Computed values

r2SCAN meta-GGA gives Sr2Mo2N5 (space group Pmm2) a mean Bader basin volume V$_{Bader}$ of Sr of 17.0 Å³, a mean Bader basin volume V$_{Bader}$ of Mo of 12.9 Å³ and a mean Bader basin volume V$_{Bader}$ of N of 15.8 Å³.

r2SCAN meta-GGA predicts that CuAl5Se8 (space group F-43m) has a mean Bader basin volume V$_{Bader}$ of Cu of 15.4 Å³, a mean Bader basin volume V$_{Bader}$ of Al of 5.8 Å³ and a mean Bader basin volume V$_{Bader}$ of Se of 31.1 Å³.

r2SCAN meta-GGA predicts that V$_3$Ga$_2$N (space group P4$_1$32) has a mean Bader basin volume V$_{Bader}$ of V of 10.2 Å³, a mean Bader basin volume V$_{Bader}$ of Ga of 15.0 Å³ and a mean Bader basin volume V$_{Bader}$ of N of 9.9 Å³.

r2SCAN meta-GGA gives LiGaS$_2$ (space group Pna2$_1$) a mean Bader basin volume V$_{Bader}$ of Li of 3.6 Å³, a mean Bader basin volume V$_{Bader}$ of Ga of 12.5 Å³ and a mean Bader basin volume V$_{Bader}$ of S of 32.1 Å³.

r2SCAN meta-GGA gives Na3TcO4 (space group P2/c) a mean Bader basin volume V$_{Bader}$ of Na of 7.8 Å³, a mean Bader basin volume V$_{Bader}$ of Tc of 10.1 Å³ and a mean Bader basin volume V$_{Bader}$ of O of 14.8 Å³.

r2SCAN meta-GGA gives AcCuGa$_6$ (space group P4/mmm) a mean Bader basin volume V$_{Bader}$ of Ac of 25.4 Å³, a mean Bader basin volume V$_{Bader}$ of Cu of 15.1 Å³ and a mean Bader basin volume V$_{Bader}$ of Ga of 18.9 Å³.

r²SCAN+rVV10 gives TlICl$_5$ (space group C2/c) a mean Bader basin volume V$_{Bader}$ of Tl of 23.5 Å³, a mean Bader basin volume V$_{Bader}$ of I of 27.7 Å³ and a mean Bader basin volume V$_{Bader}$ of Cl of 31.3 Å³.

r²SCAN+rVV10 predicts that Na$_5$InCl$_6$ (space group C2/m) has a mean Bader basin volume V$_{Bader}$ of Na of 9.3 Å³, a mean Bader basin volume V$_{Bader}$ of In of 27.8 Å³ and a mean Bader basin volume V$_{Bader}$ of Cl of 34.5 Å³.

r²SCAN+U+rVV10 predicts that CrSn$_2$F$_6$ (space group P$\bar{1}$) has a mean Bader basin volume V$_{Bader}$ of Cr of 13.5 Å³, a mean Bader basin volume V$_{Bader}$ of Sn of 20.2 Å³ and a mean Bader basin volume V$_{Bader}$ of F of 14.1 Å³.

r2SCAN meta-GGA predicts that SrPt$_3$Ga$_4$ (space group P4/mmm) has a mean Bader basin volume V$_{Bader}$ of Sr of 18.1 Å³, a mean Bader basin volume V$_{Bader}$ of Pt of 25.6 Å³ and a mean Bader basin volume V$_{Bader}$ of Ga of 14.4 Å³.

r²SCAN+rVV10 gives C$_{14}$H$_{13}$N$_3$O$_7$ (space group P$\bar{1}$) a mean Bader basin volume V$_{Bader}$ of C of 9.7 Å³, a mean Bader basin volume V$_{Bader}$ of H of 4.9 Å³, a mean Bader basin volume V$_{Bader}$ of O of 16.1 Å³ and a mean Bader basin volume V$_{Bader}$ of N of 8.6 Å³.

r2SCAN meta-GGA gives TaMoFe4 (space group F-43m) a mean Bader basin volume V$_{Bader}$ of Ta of 14.7 Å³, a mean Bader basin volume V$_{Bader}$ of Mo of 16.3 Å³ and a mean Bader basin volume V$_{Bader}$ of Fe of 12.1 Å³.

r²SCAN+U gives Li$_2$Ni$_3$F$_8$ (space group C2/m) a mean Bader basin volume V$_{Bader}$ of Li of 3.2 Å³, a mean Bader basin volume V$_{Bader}$ of Ni of 8.7 Å³ and a mean Bader basin volume V$_{Bader}$ of F of 14.0 Å³.

r²SCAN+rVV10 predicts that Cs4La3CeTe8 (space group R-3m) has a mean Bader basin volume V$_{Bader}$ of Cs of 41.2 Å³, a mean Bader basin volume V$_{Bader}$ of La of 24.1 Å³, a mean Bader basin volume V$_{Bader}$ of Ce of 23.4 Å³ and a mean Bader basin volume V$_{Bader}$ of Te of 52.6 Å³.

r2SCAN meta-GGA predicts that MgZr3Al (space group Cmcm) has a mean Bader basin volume V$_{Bader}$ of Mg of 8.2 Å³, a mean Bader basin volume V$_{Bader}$ of Zr of 24.4 Å³ and a mean Bader basin volume V$_{Bader}$ of Al of 25.9 Å³.

r2SCAN meta-GGA gives Y$_2$MgIr$_2$ (space group C2/c) a mean Bader basin volume V$_{Bader}$ of Y of 16.1 Å³, a mean Bader basin volume V$_{Bader}$ of Mg of 7.3 Å³ and a mean Bader basin volume V$_{Bader}$ of Ir of 33.3 Å³.

r2SCAN meta-GGA predicts that V$_2$Mo$_3$Ru (space group I4$_1$/amd) has a mean Bader basin volume V$_{Bader}$ of V of 10.6 Å³, a mean Bader basin volume V$_{Bader}$ of Mo of 15.9 Å³ and a mean Bader basin volume V$_{Bader}$ of Ru of 17.8 Å³.

r2SCAN meta-GGA gives CaIrAl$_2$ (space group Cmcm) a mean Bader basin volume V$_{Bader}$ of Ca of 14.4 Å³, a mean Bader basin volume V$_{Bader}$ of Ir of 40.9 Å³ and a mean Bader basin volume V$_{Bader}$ of Al of 12.6 Å³.

r²SCAN+U predicts that Cs3Tl2NpCl9 (space group P-3m1) has a mean Bader basin volume V$_{Bader}$ of Cs of 44.7 Å³, a mean Bader basin volume V$_{Bader}$ of Tl of 30.7 Å³, a mean Bader basin volume V$_{Bader}$ of Np of 18.2 Å³ and a mean Bader basin volume V$_{Bader}$ of Cl of 37.8 Å³.

r2SCAN meta-GGA gives Pd$_8$AlGe$_2$ (space group C2/m) a mean Bader basin volume V$_{Bader}$ of Pd of 16.7 Å³, a mean Bader basin volume V$_{Bader}$ of Al of 6.3 Å³ and a mean Bader basin volume V$_{Bader}$ of Ge of 12.4 Å³.

r2SCAN meta-GGA gives V$_2$Os$_3$Si$_2$ (space group R3m) a mean Bader basin volume V$_{Bader}$ of V of 9.2 Å³, a mean Bader basin volume V$_{Bader}$ of Os of 18.9 Å³ and a mean Bader basin volume V$_{Bader}$ of Si of 12.0 Å³.

r2SCAN meta-GGA predicts that La$_2$ScPd$_3$Al$_4$ (space group P$\bar{4}$m2) has a mean Bader basin volume V$_{Bader}$ of La of 22.9 Å³, a mean Bader basin volume V$_{Bader}$ of Sc of 13.3 Å³, a mean Bader basin volume V$_{Bader}$ of Pd of 30.5 Å³ and a mean Bader basin volume V$_{Bader}$ of Al of 14.8 Å³.

r²SCAN+rVV10 gives Si$_2$Se$_3$S (space group Cm) a mean Bader basin volume V$_{Bader}$ of Si of 7.6 Å³, a mean Bader basin volume V$_{Bader}$ of Se of 37.8 Å³ and a mean Bader basin volume V$_{Bader}$ of S of 34.5 Å³.

r²SCAN+rVV10 predicts that SnSb$_2$Te$_4$ (space group R$\bar{3}$m) has a mean Bader basin volume V$_{Bader}$ of Sn of 25.1 Å³, a mean Bader basin volume V$_{Bader}$ of Sb of 26.1 Å³ and a mean Bader basin volume V$_{Bader}$ of Te of 37.6 Å³.